First-principles data

DFT-r2SCAN predicts that NaGaSiO4 (I-4) has an electron effective mass of 0.46 m_0.
DFT-HSE06 predicts that Mg2InGa (P4/mmm) has a calculated bandgap of 0.0 eV.
DFT-r2SCAN predicts that a (101)-oriented surface of Eu2BiS4 (Pnma) (S termination above Bi and Eu) has a sphere-integrated magnetic moment of the topmost europium atoms of 6.56 μ_B.
DFT-r2SCAN gives AgV2F11 (I4/mcm) an electron effective mass of 35.00 m_0.
DFT-r2SCAN predicts that a (02-21)-oriented surface of Fe3Ni (R-3m) (Fe3Ni termination above Fe3Ni) has a specific surface energy of 2.4 J/m2.
DFT-r2SCAN gives La3Mg2Ga (P-3m1) a minimum La–Ga interatomic distance of 3.33 Å and a minimum La–Mg interatomic distance of 3.33 Å.
r2SCAN+SOC predicts that holes in Pb2VO2F5 (P-1) has a 900 K Seebeck coefficient when doped to 1e+18 carriers per cubic centimeter of 761 μV/K, a 900 K Seebeck coefficient when doped to 1e+19 carriers per cubic centimeter of 563 μV/K, a 900 K Seebeck coefficient when doped to 1e+20 carriers per cubic centimeter of 365 μV/K and a 900 K Seebeck coefficient when doped to 1e+21 carriers per cubic centimeter of 168 μV/K.
DFT-r2SCAN predicts that the 237Np Mössbauer spectrum of RbInNpCl6 (P42nm) has a chemical isomer shift of neptunium with respect to NpAl2 of -4 mm/s.